## Th₂Au₂In (P4/mbm, tetragonal)
r²SCAN results
cell volume per atom: 25.7 Å³ per atom

## Ti₆Zn₅Al (Cmmm, orthorhombic)
r²SCAN results
L*: 79
redness (a*): 1
b*: 1
CIELAB chroma C*: 2